Q: What does HSE give for La2O21S6 (P-1)?
A: The calculated smallest valence-to-conduction band separation at the same k-point is 7.33 eV and the calculated band gap including spin-orbit coupling is 7.25 eV.

Q: What does r²SCAN give for Ce3Fe2Ni7 (R-3m)?
A: The ΔEf is -0.25 eV atom⁻¹.

Task: estimate the r²SCAN result for MgAu5Sb (P4/mmm).
Answer: ħω_p (intraband, unscreened) 7.38 eV, lowest principal unscreened plasma frequency 7.28 eV, plasmonic figure of merit −ε′/ε″ at 633 nm 1.7, solar absorptance of an opaque sample 20 %, visible light transmittance of a 10 nm film 31 % and width of the energy range where the principal components of Re ε differ in sign 0.00 eV

Task: estimate the HSE06+SOC result for electrons in CaIn2O4 (Cmcm).
Answer: 600 K Seebeck coefficient when doped to 1e+18 carriers per cubic centimeter -415 μV K⁻¹, 600 K Seebeck coefficient when doped to 1e+19 carriers per cubic centimeter -224 μV K⁻¹ and 600 K Seebeck coefficient when doped to 1e+20 carriers per cubic centimeter -75 μV K⁻¹

Q: What does r²SCAN give for O6Rh2Sr3 (R-3c)?
A: The elastic modulus c11 is 209 GPa, the elastic modulus c12 is 79.0 GPa, the elastic modulus c13 is 74.5 GPa, the elastic modulus c33 is 269 GPa, the elastic modulus c44 is 53.8 GPa and the elastic modulus c14 is 13.5 GPa.

Q: What does r²SCAN give for 119Sn Mössbauer spectroscopy of Mo3SnV4 (P4/mmm)?
A: The Sn Mössbauer isomer shift with respect to CaSnO3 or SnO2 is 1.35 mm/s, the QS(Sn) is -0.15 mm/s, the Sn-site Vzz is 1.86 ×10²¹ V/m² and the η of the EFG at Sn is 0.00.

Task: estimate the r²SCAN+rVV10 shifted to the HSE06 gap result for AgBaI3 (C2/m).
Answer: E_onset (direct absorption, α = 1/μm) 3.93 eV, calculated offset of the absorption onset above the band gap 0.14 eV, E_onset (direct absorption, α = 10/μm) 4.55 eV, direct absorption coefficient at 589 nm 0.00 per μm and ideal solar cell efficiency for a 0.5 μm thick absorber with direct absorption only 0.1 %

Q: What does r²SCAN shifted to the HSE06 gap give for CsInO2 (I-42d)?
A: The refractive index perpendicular to the c axis at 589 nm is 1.91 and the refractive index for 589 nm light polarised parallel to the c-axis is 1.87.

Task: estimate the HSE result for the NiRu2(001) surface (Cmcm) (10.5-Å-thick slab) (remark: doubtful: it includes the strain energy of another functional's geometry).
Answer: γ_surf 2.53 J/m²

Q: What does r²SCAN+rVV10 give for Br8Ca3Li2 (Cmce)?
A: The VB1–VB2 splitting is 0.00 eV.

Q: What does HSE06+BSE give for MgO16P4Sn2Zn (C2/m)?
A: The n_BSE(589 nm) is 1.752.

Task: estimate the r²SCAN result for LaNiP2 (I-4m2).
Answer: La-site Vzz 0.66 ×10²¹ V/m², η of the EFG at La 0.00, absolute value of the nuclear quadrupole coupling constant of lanthanum 3.30 MHz, max. NQR freq. (La) 0.707 MHz, Ni-site Vzz 1.57 ×10²¹ V/m² and η of the EFG at Ni 0.00

Task: estimate the r²SCAN result for CaPSc (I4/mmm).
Answer: interband ε2 at 0.5 eV 12, interband ε2 at 0.75 eV 10, interband ε2 at 1 eV 9.0, interband ε2 at 1.25 eV 6.4, interband ε2 at 1.5 eV 5.9 and interband ε2 at 2 eV 4.6

Q: What does r²SCAN give for As2HfY (R-3m)?
A: The As-site Vzz is -0.68 ×10²¹ V/m², the η of the EFG at As is 0.00, the absolute value of the nuclear quadrupole coupling constant of arsenic is 5.11 MHz and the max. NQR freq. (As) is 2.56 MHz.

Task: estimate the r²SCAN result for Ca5Ir19Si12 (P-62m).
Answer: electronic density of states N(EF) with SO coupling 0.32 per eV per atom and spin-orbit-corrected cohesive energy E_coh 6.08 eV atom⁻¹

Task: estimate the MACE-MPA-0 (machine-learned potential) result for Fe5Pt3 (I-4m2).
Answer: lowest zone-center optical phonon frequency (negative if imaginary) 80.46 cm^-1